First-principles data

TaPd3Zn2 [P4/mmm]; r²SCAN; position of the reflectivity dip 450 nm; reflectance at the dip minimum 48 %
ordered YMg0.25Zn0.75 [Pmmm]; r²SCAN; V/N 23.8 Å^3/atom
Fm-3m YP(100) on Pnnm OsAs2(101); r2SCAN+rVV10 with HSE06 band edges (remark: this method failed a lab check: a barrier's change between two metals on one substrate); Schottky barrier height for electrons 0.74 eV; Schottky barrier height for holes 0.52 eV
ordered Sc0.25Ga0.25Al0.5N [P2/m]; r²SCAN; mh* (harmonic average over directions) 0.543 m_0
ordered Cu2Sn0.5Si0.5S3 [Cm]; r²SCAN; heat of formation -0.50 eV atom⁻¹
Na2Hf(OH)6 [R-3]; r2SCAN+rVV10; bulk modulus B 37 GPa
KTi2W2N5 [R-3m]; r²SCAN; density 8.86 g/cm^3; cohesion energy 6.09 eV atom⁻¹; density of states at the Fermi level 0.24 per eV per atom
SiO2 [P21/c]; r²SCAN; Fröhlich α (electrons) 1.72; electron polaron binding energy 184 meV; electron polaron effective mass 0.75 m_0; hole Fröhlich parameter αh 4.40; stabilisation energy of the hole polaron 491 meV; polaron-renormalised hole mass 10 m_0
VMnCo4GaSi [I41md]; r²SCAN; V/N 11.3 Å^3/atom
Nd2PbO [I-42d], temperature: 300, grain: 20; Boltzmann equation in r2SCAN (remark: without scattering by electrons); Tr(κL)/3 at 300 K from DFT (r2SCAN) and the Boltzmann transport equation 0.81 W m-1 K-1; lowest principal lattice thermal conductivity at 300 K from the phonon Boltzmann equation with r2SCAN force constants 0.64 W m-1 K-1; κL,max/κL,min at 300 K (r2SCAN, BTE) 1.40; average lattice thermal conductivity at 300 K for a grain size of 20 nm (r2SCAN) 0.587 W m-1 K-1
Y2Au4ZnAl3 [P-4m2]; r²SCAN; Au–Al nearest-neighbor distance 2.44 Å; Au–Zn nearest-neighbor distance 2.58 Å; Y–Au nearest-neighbor distance 3.27 Å
SrP [P-62m]; HSE; calculated lowest direct bandgap 1.84 eV
La2NiAuZn [P21/m]; r²SCAN (remark: metallic, and in good metals electrons carry most of the heat); K/G 5.46; longitudinal elastic wave velocity (vl) 3.07 km s⁻¹; transverse elastic wave velocity vt 1.18 km s⁻¹; average sound speed v_avg 1.34 km s⁻¹; Debye characteristic temperature 140 K; κph,min 0.37 W m-1 K-1
Li3GdSb2 [P-3m1]; r²SCAN; √⟨u²⟩ per Cartesian component for Li at 298 K 0.143 Å; √⟨u²⟩ per Cartesian component for Gd at 298 K 0.090 Å; √⟨u²⟩ per Cartesian component for Sb at 298 K 0.090 Å
Ba2Au6InGe [C2/m]; r²SCAN; product of resistivity and electron mean free path along the least favourable axis 38.8 ×10⁻¹⁶ Ω m²
AgScO2 [C2/m]; BEEF-vdW; absorption edge at α = 10 μm⁻¹ 3.129 eV; R at 589 nm 19.86 %; index of refraction at 589 nm 2.608; extinction coefficient at 589 nm 0.000; index of refraction at 193 nm 1.699; extinction coefficient at 193 nm 1.082